DFT results

compound	space group	functional	remark	result
NaCdP	Pnma	r²SCAN	-	magnetic moment per formula unit 0.00 μB
intermetallic U₂Ir₂Sn	P4/mbm	MS0	other calculations of this phase find no net moment	net moment 1.74 μB/formula unit